Calculated properties

| Compound | experimental value | Method | Remark | Young's modulus (Voigt–Reuss–Hill average) [GPa] | Isotropic Poisson ratio (VRH) | Polycrystalline longitudinal sound velocity [km s⁻¹] |
|---|---|---|---|---|---|---|
| macedonite (lead(II) titanate) | Young's modulus = 81 GPa (298 K), Poisson's ratio = 0.2 (tetragonal perovskite) | PBEsol | doubtful | 117.7 | 0.258 | 4.236 |